Formula; Space group; Method; Remark; Total magnetic moment [μB per formula unit]
Ta2Ru4BeAs; P4/mmm, tetragonal; r2SCAN; -; 0.57
Cs2PuBr4F2; C2/m, monoclinic; r2SCAN+rVV10; -; 4.00
Sr2AcGa2N3; I4/mmm, tetragonal; r2SCAN; -; 0.00
NaBrO3; P2_13, cubic; r2SCAN; -; 0.00
KCaN; P4/nmm; r2SCAN; -; 0.00
KZnP; P6_3/mmc, hexagonal; r2SCAN+rVV10; -; 0.00
Co8MnAl3Ga4; Pm-3m, cubic; PBEsol; another spin order may be lower; 4.99
Ni3Hg2Ga2; I4/mmm, tetragonal; r2SCAN; -; 0.00
Nb2RuIrO8; Imm2, orthorhombic; HSE06; another spin order may be lower; 1.00
ZrTi2NbMoN5; R3m, rhombohedral; r2SCAN; the magnetic order is undecided; 0.43
K2CuBeCl6; P21/m; r2SCAN+rVV10; -; 0.00
Cs3MnCrO8; R3m, rhombohedral; r2SCAN+U; -; 0.00
CuNiS4; P21/c; r2SCAN; -; 0.00
NaLi2Hf6B14; R-3m, rhombohedral; r2SCAN; -; 0.00
MoW2Mn6Pt3; C2/m, monoclinic; r2SCAN; "doubtful; another spin order may be lower"; 11.83
InGa3; Pmn2_1, orthorhombic; r2SCAN; -; 0.00